## Ba3ZrNb2O9 [P-3m1]
r²SCAN results
remark: the magnetic order is undecided
max. atomic moment: 0.11 Bohr magnetons
spontaneous magnetization: 0.03 T
Fermi-level spin polarization magnitude: 4 %
E(lowest non-FM order) − E(FM): 0.0 meV per magnetic atom

## RbEu3F10 [Fm-3m, No. 225]
r2SCAN and HSE06 results
max. polar LO freq.: 518 cm-1

## Pd3Cu2Ge [Cmmm, No. 65], uniaxial strain ∥ [010]: -2%
r²SCAN results
lowest zone-center optical phonon frequency (negative if imaginary): 88.29 cm-1

## Ba2Gd2Co4O11 [P2/m, No. 10]
r2SCAN+U results
calculated bandgap: 0.00 eV

## Ru3HgSiGe [I4/mmm, No. 139]
PET-OMat-S (machine-learned potential) results
single-crystal elastic constant C44: 47.40 GPa
VRH Poisson's ratio: 0.337
aggregate compressional wave velocity V_P: 4.865 km s⁻¹
transverse sound velocity v_t of the polycrystalline aggregate: 2.414 km s⁻¹
Debye temperature from elastic constants: 329.3 K

## Zr5CoAu2 [Pbam, No. 55]
r²SCAN results
N(E_F) with SOC: 0.91 per eV per atom

## C16H10ZnN4O2 [P-1, No. 2], [100] axis strained by +2.4%, remaining dimensions unchanged
rVV10 results
strain energy: 0.276 meV per atom
axial stress under uniaxial loading (tensile positive): 0.370 GPa

## YLaO3 [Ia-3, No. 206], statistically disordered mixed crystal
r²SCAN results
volume: 16.6 Å^3/atom

## CsCuAmSe3 [Cmcm]
r2SCAN+rVV10 results
calculated bandgap: 0.00 eV

## CuO [Pbcm, No. 57], transition: Néel
HSE06 fit to orders results
mean-field Néel temperature T_N from HSE06 energy mapping: 237 K
θ_CW (HSE06, fit to magnetic configurations): -101 K

## CeFeGe3 [I4mm], -1% uniaxial strain along [001]
CHGNet 0.3.0 (machine-learned potential) results
lowest zone-center optical phonon frequency (negative if imaginary): 43.52 cm-1

## CaCu2F8 [I422, No. 97]
r²SCAN results
volume: 13.2 Å^3/atom

## Li2HoYMg2W2N8 [P1, No. 1]
r²SCAN results
shear modulus G: 28.7 GPa
Young modulus: 77.1 GPa

## GaAlTe3 [Cc, No. 9], electrons as charge carriers
HSE06+SOC results
maximum PF/τ at 300 K with a Seebeck coefficient of at least 100 μV/K in magnitude: 4.4 ×10¹⁰ W/(m K² s)
maximum PF/τ at 600 K with a Seebeck coefficient of at least 100 μV/K in magnitude: 14 ×10¹⁰ W/(m K² s)
maximum PF/τ at 900 K with a Seebeck coefficient of at least 100 μV/K in magnitude: 31 ×10¹⁰ W/(m K² s)

## Ba4Mg [Cmme, No. 67]
r²SCAN results
volume: 56.8 Å^3/atom

## LaRhTe [P3m1, No. 156]
r²SCAN results
N_5d(E_F) of La in states/(eV·La atom): 0.41
N_4f(E_F) of La in states/(eV·La atom): 0.037
N_4d(E_F) of Rh in states/(eV·Rh atom): 0.093
N_5s(E_F) of Te in states/(eV·Te atom): 0.007
N_5p(E_F) of Te in states/(eV·Te atom): 0.062